Sc₆SbAs₅ (space group #12), Sb-121 Moessbauer spectrometry by DFT-r2SCAN → δIS (Sb, rel. to InSb) 1.19 mm/s, Mössbauer quadrupole coupling of antimony -0.16 mm/s
Rh₂GeSb (space group #31), Sb-121 Moessbauer spectrometry by DFT-r2SCAN → δIS (Sb, rel. to InSb) 1.39 mm/s, Mössbauer quadrupole coupling of antimony 5.56 mm/s, EFG Vzz (Sb) -12.7 ×10²¹ V/m², asymmetry parameter of the electric field gradient at Sb 0.69
Nb₂Co₂InSb (space group #122), Sb-121 Moessbauer spectrometry by DFT-r2SCAN → δIS (Sb, rel. to InSb) 3.16 mm/s, Mössbauer quadrupole coupling of antimony -0.48 mm/s, EFG Vzz (Sb) 1.10 ×10²¹ V/m², asymmetry parameter of the electric field gradient at Sb 0.00
Ba₈Au₂Sb (space group #8), Sb-121 Moessbauer spectrometry by DFT-r2SCAN → δIS (Sb, rel. to InSb) 1.05 mm/s, Mössbauer quadrupole coupling of antimony -2.27 mm/s, EFG Vzz (Sb) 5.19 ×10²¹ V/m², asymmetry parameter of the electric field gradient at Sb 0.04
Pd₉InSb₂ (space group #123), Sb-121 Moessbauer spectrometry by DFT-r2SCAN → δIS (Sb, rel. to InSb) 0.53 mm/s, Mössbauer quadrupole coupling of antimony -0.64 mm/s, EFG Vzz (Sb) 1.45 ×10²¹ V/m², asymmetry parameter of the electric field gradient at Sb 0.00
BaCaYSbO₆ (space group #216), Sb-121 Moessbauer spectrometry by DFT-r2SCAN → δIS (Sb, rel. to InSb) 8.71 mm/s, Mössbauer quadrupole coupling of antimony 0.00 mm/s
Bi2SbTe3 (space group P-3m1), 121Sb Mössbauer spectrum by r²SCAN+rVV10 → δIS (Sb, rel. to InSb) -6.22 mm/s, Mössbauer quadrupole coupling of antimony 0.31 mm/s
Sc3Sb2Te (space group P63/mmc), 121Sb Mössbauer spectrum by r²SCAN+rVV10 → δIS (Sb, rel. to InSb) 1.47 mm/s, Mössbauer quadrupole coupling of antimony -1.12 mm/s, EFG Vzz (Sb) 2.55 ×10²¹ V/m², asymmetry parameter of the electric field gradient at Sb 0.00